Computed values

Within r²SCAN+U, Cr1 Ga1 O3 in C2/c is found to have a unit cell volume of 421.6 Å³, a number of formula units Z of 8 and a volume per atom of 10.54 Å³.
Within r²SCAN, Cd1 K2 S4 Sn1 in C2 is found to have a unit cell volume of 458.7 Å³ and a number of formula units Z of 2.
chalcopyrite silver aluminum sulfide was studied in AM05, where its unit cell volume equals 333.3 Å³ and its number of atoms in the cell equals 16.
Al9 Co2 Sr1 in P6/mmm was studied in r²SCAN, where its unit cell volume equals 208.1 Å³ and its number of formula units Z equals 1.